Calculated properties

[PET-OMAD-S (machine-learned potential)] ordered Mg0.25Zn0.75O [Pm-3m]: conventional cell volume (8 atoms) = 77.05 Å³, volume per atom = 9.631 Å³
[r²SCAN] CdK4P2 [R-3m]: conventional cell volume (hexagonal axes) = 757.9 Å³, number of atoms in the cell = 21
[r²SCAN] Nb5TaC6 [C2/m]: conventional cell volume (24 atoms) = 269.5 Å³
[SevenNet-l3i5 (machine-learned potential)] Ga6Mn5 [Immm]: conventional cell volume = 301.7 Å³, number of formula units Z = 2